Crystal, Symmetry, Functional, Result
monoclinic InSb2Se4Cl, "C2/m, #12", r2SCAN+rVV10, modulus of the chlorine nuclear quadrupole coupling e²Qq/h 15.4 MHz; max. NQR freq. (Cl) 8.27 MHz
monoclinic KMoO3F, "P21/m, #11", r²SCAN, modulus of the molybdenum nuclear quadrupole coupling e²Qq/h 6.17 MHz; max. NQR freq. (Mo) 1.79 MHz; EFG tensor eigenvalue Vzz for F 6.00 ×10²¹ V/m²; asymmetry parameter η of the F EFG tensor 0.01
MgMnCu4Al2, I41/amd, r²SCAN, modulus of the manganese nuclear quadrupole coupling e²Qq/h 3.40 MHz; max. NQR freq. (Mn) 0.927 MHz; EFG tensor eigenvalue Vzz for Cu -1.49 ×10²¹ V/m²; asymmetry parameter η of the Cu EFG tensor 0.59; modulus of the copper nuclear quadrupole coupling e²Qq/h 7.94 MHz; max. NQR freq. (Cu) 4.19 MHz
monoclinic Co2Ni2Ir, "C2/m, #12", r²SCAN, modulus of the nickel nuclear quadrupole coupling e²Qq/h 4.49 MHz; max. NQR freq. (Ni) 2.31 MHz
monoclinic CaAu3AlSn, "C2/c, #15", r²SCAN, modulus of the aluminum nuclear quadrupole coupling e²Qq/h 2.09 MHz; max. NQR freq. (Al) 0.561 MHz; EFG tensor eigenvalue Vzz for Sn 21.9 ×10²¹ V/m²; asymmetry parameter η of the Sn EFG tensor 0.22
SrNiIO6, C2, r²SCAN, modulus of the nickel nuclear quadrupole coupling e²Qq/h 33.7 MHz; max. NQR freq. (Ni) 16.9 MHz; EFG tensor eigenvalue Vzz for I 3.74 ×10²¹ V/m²; asymmetry parameter η of the I EFG tensor 0.10; modulus of the iodine nuclear quadrupole coupling e²Qq/h 62.2 MHz; max. NQR freq. (I) 18.6 MHz
tetragonal Lu2Cu2O2SeS, "P4mm, #99", r²SCAN, modulus of the oxygen nuclear quadrupole coupling e²Qq/h 0.665 MHz; max. NQR freq. (O) 0.197 MHz; EFG tensor eigenvalue Vzz for Se 6.60 ×10²¹ V/m²; asymmetry parameter η of the Se EFG tensor 0.00; EFG tensor eigenvalue Vzz for S -1.37 ×10²¹ V/m²; asymmetry parameter η of the S EFG tensor 0.00
cubic Sr3W5N12, "Ia-3d, #230", r²SCAN, modulus of the nitrogen nuclear quadrupole coupling e²Qq/h 0.362 MHz; max. NQR freq. (N) 0.317 MHz